Calculated properties

Calculations on Na2MgSiTe4 [I-42m, tetragonal] with LDA+SOC yield an electron effective mass m* of 0.32 mₑ.
With r²SCAN+U, we obtain for FeIF3 [P21/c, monoclinic] an electron density-of-states effective mass of 14 mₑ, an effective density of states in the conduction band at 300 K of 1.4e+21 per cm³, a separation between the lowest conduction band and the next one of the same spin of 0.00 eV, a m_h* of 2.4 mₑ, a hole density-of-states effective mass of 2.5 mₑ and a valence-band effective DOS at 300 K of 1e+20 per cm³.
With r²SCAN with HSE06 band edges, we obtain for a lanthanum atom occupying a mercury lattice site (LaHg) in AgHg2GaS4 (silver mercury gallium sulfide) [I-42m, tetragonal] (at the defect's most favorable μ limit) a defect formation energy at the valence band maximum (q = +1) of 0.16 eV and a defect formation energy at the valence band maximum (q = 0) of 1.34 eV.
Calculations on the Sr-Au-In compound Sr3AuIn [C2/m, monoclinic] with r2SCAN yield a spectral reflectance R(λ) at 450 nm of 56 %, a spectral reflectance R(λ) at 550 nm of 56 %, a spectral reflectance R(λ) at 633 nm of 60 % and a spectral reflectance R(λ) at 650 nm of 60 %.